Calculated properties

Mg3WO6 (R3) was studied in hybrid DFT (HSE06), where its ΔEf equals -2.57 eV per atom.

Within hybrid DFT (HSE06), a trigonal KCdSbCl6(11-20) slab (P312) (3.4 Å film) is found to have a surface electron affinity χ of 3.97 eV.